Crystal & Symmetry & Method & Remark & Result \\
\hline
tungsten(V) fluoride & C2/c & r²SCAN+U+rVV10 & - & NV (300 K) 5.7e+20 cm^-3; separation of the two highest valence bands in the VBM spin channel 0.00 eV \\
Pbam Y4C5(010) on F-43m BeSe(111)A, fit 2 & - & r²SCAN+rVV10 with HSE06 band edges & this method failed a lab check: a barrier's change between two metals on one substrate & n-type SBH 1.07 eV; p-type SBH 2.27 eV \\
monoclinic gadolinium(III) oxide & - & PBEsol & - & maximum spin magnetic moment on a single atom 6.782 μ_B \\
PdIn & Cmcm & r²SCAN & - & Re εr at 633 nm wavelength -11; imaginary part of the dielectric function at 633 nm 6.8 \\